Experimental results

- CeAl3 (P63/mmc, Ni3Sn type, below 0.3 K): Sommerfeld coefficient (experimental) 1620 mJ/(mol K²)
- Ti0.5Nb0.5 (normal state): Sommerfeld coefficient (experimental) 10.66 mJ/(mol K²)
- Hg (α): Sommerfeld coefficient (experimental) 1.79 mJ/(mol K²)
- Mg (P63/mmc, hcp): Sommerfeld coefficient (experimental) 1.32 mJ/(mol K²)
- ZrZn2 (amorphous, as-sputtered, pressed pellet, non-magnetic): Sommerfeld coefficient (experimental) 6.99 mJ/(mol K²)
- Tl: Sommerfeld coefficient (experimental) 1.5 mJ/(mol K²)
- YbPtSb (C/T extrapolated to 0 K from below the Neel temperature): Sommerfeld coefficient (experimental) 9000 mJ/(mol K²)
- Sb: Sommerfeld coefficient (experimental) 0.117 mJ/(mol K²)
- Ti (α, hcp): Sommerfeld coefficient (experimental) 3.4 mJ/(mol K²)
- Nb3Au0.7Pt0.3 (Pm-3n, A15): Sommerfeld coefficient (experimental) 36 mJ/(mol K²)
- VC0.5 (orthorhombic): Sommerfeld coefficient (experimental) 2.27 mJ/(mol K²)
- Co: Sommerfeld coefficient (experimental) 5.1 mJ/(mol K²)
- CePt3Si (CePt3B type): Sommerfeld coefficient (experimental) 390 mJ/(mol K²)
- NpRh3: Sommerfeld coefficient (experimental) 84.8 mJ/(mol K²)
- CeCu2Si2: Sommerfeld coefficient (experimental) 1000 mJ/(mol K²)
- YbAl2: Sommerfeld coefficient (experimental) 12 mJ/(mol K²)